Calculated properties

ordered Zr<sub>0.75</sub>Ti<sub>0.25</sub>Bi (Pmmn, No. 59); r2SCAN+rVV10; unsigned on-site spin magnetic moment (Ti, w/ SOC): 0.91 μB
KTiI3 (P1); r2SCAN+U+rVV10; unsigned on-site spin magnetic moment (Ti, w/ SOC): 1.67 μB
uranium nickel phosphide UNi<sub>2</sub>P<sub>2</sub> (I4/mmm, No. 139); r²SCAN; unsigned on-site spin magnetic moment (U, w/ SOC): 1.98 μB
strontium nickel iridium oxide Sr<sub>2</sub>NiIrO<sub>6</sub> (P1, No. 1); r2SCAN+U; unsigned on-site spin magnetic moment (Ni, w/ SOC): 1.68 μB; unsigned on-site spin magnetic moment (Ir, w/ SOC): 1.05 μB; unsigned on-site spin magnetic moment (O, w/ SOC): 0.17 μB
magnesium manganese rhenium nitride Mg<sub>2</sub>MnReN<sub>4</sub> (I-42m, No. 121); r²SCAN; unsigned on-site spin magnetic moment (Mn, w/ SOC): 3.65 μB; unsigned on-site spin magnetic moment (Re, w/ SOC): 0.18 μB; net μ<sub>spin</sub> (SOC): 4.03 μB per formula unit
NiRhIrPd intermetallic (P4mm, No. 99); r²SCAN; unsigned on-site spin magnetic moment (Ni, w/ SOC): 0.65 μB; unsigned on-site spin magnetic moment (Rh, w/ SOC): 0.29 μB; unsigned on-site spin magnetic moment (Ir, w/ SOC): 0.14 μB; unsigned on-site spin magnetic moment (Pd, w/ SOC): 0.24 μB
monoclinic TlAg2RuF8 (P2/m, no. 10); r²SCAN; unsigned on-site spin magnetic moment (Ru, w/ SOC): 1.42 μB
tetragonal UFe2Si2 (I4/mmm, no. 139); r²SCAN; unsigned on-site spin magnetic moment (U, w/ SOC): 2.09 μB; unsigned on-site spin magnetic moment (Fe, w/ SOC): 2.50 μB; net μ<sub>spin</sub> (SOC): 2.29 μB per formula unit
Pb2InPuBr8 (P2/m); r2SCAN+rVV10; unsigned on-site spin magnetic moment (Pu, w/ SOC): 4.63 μB; net μ<sub>spin</sub> (SOC): 4.84 μB per formula unit
CeCuSb2 (P4/nmm); r²SCAN; unsigned on-site spin magnetic moment (Ce, w/ SOC): 0.92 μB
potassium lead plutonium chloride KPbPu<sub>2</sub>Cl<sub>8</sub> (P2/m, No. 10); r2SCAN+U; unsigned on-site spin magnetic moment (Pu, w/ SOC): 4.96 μB; net μ<sub>spin</sub> (SOC): 10.70 μB per formula unit
BaYb<sub>2</sub>Si<sub>3</sub>O<sub>10</sub> (P2<sub>1</sub>/m, No. 11); r²SCAN; unsigned on-site spin magnetic moment (Yb, w/ SOC): 0.87 μB
potassium copper plutonium telluride KCuPuTe<sub>3</sub> (Cmcm, No. 63); r2SCAN+rVV10; unsigned on-site spin magnetic moment (Pu, w/ SOC): 4.34 μB
CrPt<sub>6</sub>Sn intermetallic (P4/mmm, No. 123); r²SCAN; unsigned on-site spin magnetic moment (Cr, w/ SOC): 3.17 μB; net μ<sub>spin</sub> (SOC): 3.14 μB per formula unit
strontium indium iridium oxide SrInIrO<sub>6</sub> (P-31c, No. 163); r²SCAN; unsigned on-site spin magnetic moment (Ir, w/ SOC): 0.67 μB; net μ<sub>spin</sub> (SOC): 1.81 μB per formula unit
lead copper fluoride PbCuF<sub>5</sub> (P-1, No. 2); r2SCAN+U; unsigned on-site spin magnetic moment (Cu, w/ SOC): 0.76 μB
rubidium iridium oxide Rb<sub>5</sub>IrO<sub>6</sub> (C2/m, No. 12); r²SCAN; unsigned on-site spin magnetic moment (Ir, w/ SOC): 0.71 μB; net μ<sub>spin</sub> (SOC): 1.87 μB per formula unit
YbSe<sub>4</sub>Br<sub>6</sub> (P-1, No. 2); r2SCAN+rVV10; unsigned on-site spin magnetic moment (Yb, w/ SOC): 0.55 μB; net μ<sub>spin</sub> (SOC): 0.10 μB per formula unit
SrPa(BO<sub>3</sub>)<sub>2</sub> (R-3, No. 148); r²SCAN; unsigned on-site spin magnetic moment (Pa, w/ SOC): 0.76 μB; net μ<sub>spin</sub> (SOC): 0.95 μB per formula unit
CsOsO4 (I41/a); r²SCAN; unsigned on-site spin magnetic moment (Os, w/ SOC): 0.29 μB
Rb2TlNi3F12 (R-3m); r2SCAN+U; unsigned on-site spin magnetic moment (Ni, w/ SOC): 1.53 μB
potassium nickel plutonium oxide K<sub>2</sub>NiPuO<sub>6</sub> (I4/mmm, No. 139); r2SCAN+U; unsigned on-site spin magnetic moment (Ni, w/ SOC): 1.17 μB; unsigned on-site spin magnetic moment (Pu, w/ SOC): 1.20 μB; net μ<sub>spin</sub> (SOC): 2.01 μB per formula unit
ytterbium silver chloride YbAg<sub>3</sub>Cl<sub>6</sub> (P-1, No. 2); r2SCAN+rVV10; unsigned on-site spin magnetic moment (Yb, w/ SOC): 0.66 μB
radium zinc plutonium oxide Ra<sub>2</sub>ZnPuO<sub>6</sub> (Immm, No. 71); r2SCAN+U; unsigned on-site spin magnetic moment (Pu, w/ SOC): 1.90 μB
cesium lithium neptunium bromide CsLiNpBr<sub>6</sub> (P-31c, No. 163); r2SCAN+U; unsigned on-site spin magnetic moment (Np, w/ SOC): 2.84 μB; net μ<sub>spin</sub> (SOC): 2.88 μB per formula unit
MnI<sub>2</sub>·2H<sub>2</sub>O (C2/m, No. 12); r2SCAN+U+rVV10; unsigned on-site spin magnetic moment (Mn, w/ SOC): 4.17 μB
francium potassium mercury fluoride Fr<sub>3</sub>KHg<sub>2</sub>F<sub>9</sub> (P-3m1, No. 164); r²SCAN; unsigned on-site spin magnetic moment (Hg, w/ SOC): 0.16 μB; net μ<sub>spin</sub> (SOC): 0.97 μB per formula unit
EuAuIn2 (Cmcm); r²SCAN; unsigned on-site spin magnetic moment (Eu, w/ SOC): 6.79 μB; net μ<sub>spin</sub> (SOC): 6.98 μB per formula unit
SrPuF5 (C2/c); r²SCAN; unsigned on-site spin magnetic moment (Pu, w/ SOC): 4.28 μB
barium bismuth cobalt oxide Ba<sub>2</sub>BiCoO<sub>5</sub> (Cmc2<sub>1</sub>, No. 36); r2SCAN+U; unsigned on-site spin magnetic moment (Co, w/ SOC): 2.74 μB
sodium calcium neptunium selenide Na<sub>2</sub>CaNpSe<sub>4</sub> (P2/m, No. 10); r2SCAN+rVV10; unsigned on-site spin magnetic moment (Np, w/ SOC): 2.89 μB
K<sub>2</sub>TaCl<sub>4</sub>F<sub>2</sub> (C2/m, No. 12); r2SCAN+rVV10; unsigned on-site spin magnetic moment (Ta, w/ SOC): 0.33 μB